Simulation summary

With r2SCAN meta-GGA, we obtain for Zn₂Ga₂Al₃ (#2) a mean Bader atomic volume of zinc of 18.0 Å^3, a mean Bader atomic volume of gallium of 21.0 Å^3 and a mean Bader atomic volume of aluminum of 13.8 Å^3.
With r2SCAN+rVV10, we obtain for K₂UI₈ (#12) a mean Bader atomic volume of potassium of 23.0 Å^3, a mean Bader atomic volume of uranium of 21.7 Å^3 and a mean Bader atomic volume of iodine of 52.7 Å^3.
Calculations on LaRh4As3 (P4/mmm) with r2SCAN meta-GGA yield a mean Bader atomic volume of lanthanum of 22.3 Å^3, a mean Bader atomic volume of rhodium of 17.0 Å^3 and a mean Bader atomic volume of arsenic of 17.5 Å^3.
With r2SCAN+rVV10, we obtain for CsUTiTe₅ (#51) a mean Bader atomic volume of cesium of 37.5 Å^3, a mean Bader atomic volume of uranium of 22.0 Å^3, a mean Bader atomic volume of titanium of 10.9 Å^3 and a mean Bader atomic volume of tellurium of 39.6 Å^3.
Calculations on Mg₂PdBi (#123) with r2SCAN meta-GGA yield a mean Bader atomic volume of magnesium of 6.9 Å^3, a mean Bader atomic volume of palladium of 32.7 Å^3 and a mean Bader atomic volume of bismuth of 37.8 Å^3.
Calculations on AlP₂O₆F (#15) with r2SCAN meta-GGA yield a mean Bader atomic volume of aluminum of 3.3 Å^3, a mean Bader atomic volume of phosphorus of 2.7 Å^3, a mean Bader atomic volume of oxygen of 15.5 Å^3 and a mean Bader atomic volume of fluorine of 17.1 Å^3.
With r2SCAN+U+rVV10, we obtain for K₂Mn₃Br₈ (#12) a mean Bader atomic volume of potassium of 21.6 Å^3, a mean Bader atomic volume of manganese of 12.4 Å^3 and a mean Bader atomic volume of bromine of 38.0 Å^3.
Calculations on Y3GaO (Pm-3m) with r2SCAN meta-GGA yield a mean Bader atomic volume of yttrium of 17.9 Å^3, a mean Bader atomic volume of gallium of 37.1 Å^3 and a mean Bader atomic volume of oxygen of 12.3 Å^3.
With r2SCAN meta-GGA, we obtain for CaY₂S₃ (#71) a mean Bader atomic volume of calcium of 12.8 Å^3, a mean Bader atomic volume of yttrium of 15.5 Å^3 and a mean Bader atomic volume of sulfur of 28.5 Å^3.
With r2SCAN+rVV10, we obtain for NH4ZrF5·H2O (P21/c) a mean Bader atomic volume of nitrogen of 15.6 Å^3, a mean Bader atomic volume of hydrogen of 2.2 Å^3, a mean Bader atomic volume of zirconium of 9.2 Å^3, a mean Bader atomic volume of oxygen of 15.7 Å^3 and a mean Bader atomic volume of fluorine of 14.5 Å^3.
Calculations on Mg₈Ga₃ (#2) with r2SCAN meta-GGA yield a mean Bader atomic volume of magnesium of 8.5 Å^3 and a mean Bader atomic volume of gallium of 51.2 Å^3.
Calculations on MgCoGaO₄ (#91) with r2SCAN+U yield a mean Bader atomic volume of magnesium of 4.3 Å^3, a mean Bader atomic volume of cobalt of 7.1 Å^3, a mean Bader atomic volume of gallium of 8.7 Å^3 and a mean Bader atomic volume of oxygen of 11.8 Å^3.
Calculations on TmV6Sn6 (P6/mmm) with r2SCAN meta-GGA yield a mean Bader atomic volume of thulium of 15.8 Å^3, a mean Bader atomic volume of vanadium of 12.9 Å^3 and a mean Bader atomic volume of tin of 24.1 Å^3.
With r2SCAN meta-GGA, we obtain for Sr5O(AsO4)3 (P63/m) a mean Bader atomic volume of strontium of 17.1 Å^3, a mean Bader atomic volume of arsenic of 7.8 Å^3 and a mean Bader atomic volume of oxygen of 16.7 Å^3.
With r2SCAN+rVV10, we obtain for CaAg₃Te₃ (#148) a mean Bader atomic volume of silver of 21.7 Å^3, a mean Bader atomic volume of calcium of 14.5 Å^3 and a mean Bader atomic volume of tellurium of 37.4 Å^3.
Calculations on Zr₁₀CrSb₄As (#97) with r2SCAN meta-GGA yield a mean Bader atomic volume of zirconium of 17.7 Å^3, a mean Bader atomic volume of chromium of 19.6 Å^3, a mean Bader atomic volume of antimony of 30.3 Å^3 and a mean Bader atomic volume of arsenic of 23.8 Å^3.